First-principles data

Y2MgAu (P4/mmm) | r2SCAN | unit cell volume 100.2 Å³ | number of atoms in the cell 4 | volume per atom 25.05 Å³
Sc4Al4O11 (P1) | r2SCAN | unit cell volume 184.9 Å³ | number of atoms in the cell 19
CuTe2Cl (Pcca) | r²SCAN+rVV10 | unit cell volume (Z = 4) 425.0 Å³ | volume per atom 26.56 Å³
Cs2AgInCl6 double perovskite (Fm-3m) | rev-vdW-DF2 | unit cell volume 1150 Å³ | number of atoms in the cell 40
Mn2ZnGa (P4/mmm) | r2SCAN | unit cell volume 56.92 Å³ | number of atoms in the cell 4
ZnAl2TiO6 (R3) | LDA | unit cell volume (hexagonal axes) 271.8 Å³ | number of atoms in the cell 30
Hg4Zn4S5Se3 (Cm) | PBEsol | unit cell volume 748.3 Å³ | number of formula units Z 2
VS2 (P63mc) | rev-vdW-DF2 | unit cell volume (Z = 2) 101.3 Å³
Co2AsO3(AsO4) (P1) | r²SCAN+U | unit cell volume 135.1 Å³ | number of formula units Z 1 | volume per atom 12.28 Å³
double perovskite Sr2CuIrO6 | r2SCAN | unit cell volume (Z = 2) 245.4 Å³
SnGe (P3m1) | LDA | unit cell volume 225.5 Å³ | number of formula units Z 4
W3Ta (Pmm2) | HSE06 | unit cell volume 132.5 Å³ | number of formula units Z 2
SbO(PO4) (P212121) | r2SCAN | unit cell volume 372.1 Å³ | number of formula units Z 4
ZrWSe2Te2 (P2/m) | PBEsol | unit cell volume 142.9 Å³ | number of formula units Z 1 | volume per atom 23.81 Å³
TiSiO4 (C2) | SevenNet-0 (machine-learned potential) | unit cell volume (24 atoms) 502.0 Å³
Ti2NbSiGe5 (C2) | PET-OMAD-S (machine-learned potential) | unit cell volume 276.1 Å³ | number of formula units Z 2
BaLi2O2 (I41/amd) | WC | unit cell volume 315.1 Å³ | number of atoms in the cell 20
Ti2TaMn2 (Cmcm) | r2SCAN | unit cell volume (Z = 4) 284.6 Å³
Rb8O3Cl2 (C2/m) | r²SCAN+rVV10 | unit cell volume 870.5 Å³ | number of formula units Z 2
ZrMoC2 (P63/mmc) | r2SCAN | unit cell volume 91.36 Å³ | number of atoms in the cell 8 | volume per atom 11.42 Å³
BaSnN2 (I-42d) | r2SCAN | unit cell volume 296.7 Å³ | number of formula units Z 4
Cs2Ag2HfTe4 (P42/mcm) | PBE | unit cell volume 690.7 Å³ | number of formula units Z 2
YScAl (I4/mmm) | r2SCAN | unit cell volume (12 atoms) 306.2 Å³ | volume per atom 25.52 Å³
ZnHgSSe (Cc) | HSE12s | unit cell volume 388.7 Å³ | number of atoms in the cell 16